Crystal; Symmetry; Theory; Result
CdSn5Se6; Cmm2; LDA; "unit-cell volume 618.2 Å³; number of atoms in the cell 24"
MgZnGe2P4; I-4; HSEsol; "unit-cell volume 329.8 Å³; number of atoms in the cell 16"
AgCrGeSe3; Cmcm; r²SCAN; "unit-cell volume 527.3 Å³; number of formula units Z 4; volume per atom 21.97 Å³"
Rb2PbPdF6; Fm-3m; r²SCAN; "unit-cell volume (Z = 4) 752.4 Å³; volume per atom 18.81 Å³"
B1 NbC; -; BLYP; unit-cell volume (8 atoms) 94.03 Å³
Si5Ge6C; Pm; GFN1-xTB (tight binding); "unit-cell volume 255.8 Å³; number of atoms in the cell 12; volume per atom 21.31 Å³"
YZrCu2; Amm2; GGA-PBEsol; "unit-cell volume 149.4 Å³; number of atoms in the cell 8"
ScZnAg2; P4mm; r²SCAN; unit-cell volume (Z = 1) 70.99 Å³
PbFCl; P6_3/mmc; SCAN; unit-cell volume (Z = 2) 123.1 Å³
orthorhombic GeSe; -; LDA; unit-cell volume (Z = 4) 173.2 Å³
Mn4SbAs3; P-6m2; PET-OMat-S (machine-learned potential); "unit-cell volume 137.8 Å³; number of formula units Z 1"
OsSe2; Pnnm; PET-MAD-S 1.6 (machine-learned potential); unit-cell volume (6 atoms) 111.5 Å³
PbBi2Te4; R-3m; HSE06+D3; unit-cell volume (hexagonal axes, Z = 3) 682.7 Å³
Ga3Al2N3SbAs; Cm; PET-OMat-S (machine-learned potential); "unit-cell volume 320.9 Å³; number of atoms in the cell 20"
TaVCr4Ga2; I4/mmm; MACE-MPA-0 (machine-learned potential); unit-cell volume (Z = 2) 221.0 Å³
ordered ZrSi0.75Ge1.25; Cm; GGA-PBEsol; "unit-cell volume (24 atoms) 412.8 Å³; volume per atom 17.20 Å³"
Mo2As2P; Cm; r²SCAN; "unit-cell volume 337.0 Å³; number of atoms in the cell 20; volume per atom 16.85 Å³"
LaCeCu2Sn2; P-3m1; GGA-PBE; "unit-cell volume 146.3 Å³; number of formula units Z 1"
InCuS; R-3m; GGA-PBEsol; "unit-cell volume (hexagonal axes) 779.6 Å³; number of formula units Z 12; volume per atom 21.66 Å³"
In2Ga2AlAs2Sb3; Cm; LDA; "unit-cell volume 552.8 Å³; number of formula units Z 2; volume per atom 27.64 Å³"
Ba2TlSbO6; Fm-3m; PET-MAD-S 1.6 (machine-learned potential); unit-cell volume (Z = 4) 598.4 Å³
CuZnGa2Si3BN8; Pc; HSE06; "unit-cell volume 308.8 Å³; number of atoms in the cell 32; volume per atom 9.650 Å³"
Y2NOCl; P3m1; SevenNet-l3i5 (machine-learned potential); "unit-cell volume 90.55 Å³; number of formula units Z 1"
Cu6HfO8; Fm-3m; r²SCAN+U; "unit-cell volume 774.0 Å³; number of atoms in the cell 60"